Q: What does DFT-r2SCAN give for Y3MgCo2 (P4/mmm)?
A: The magnetic moment is 1.3 μB/formula unit.

Task: estimate the PBEsol+SOC result for PuCo2 (Fd-3m) (remark: doubtful).
Answer: total spin moment per formula unit 0.00 μB

Q: What does DFT-HSE06 give for Fe8GaP4 (I4/m) (remark: another spin order may be lower)?
A: The net moment per formula unit is 19.70 μB.

Q: What does DFT-r2SCAN give for ThIrGa (P-62m)?
A: The magnetic moment is 0.00 μB per formula unit.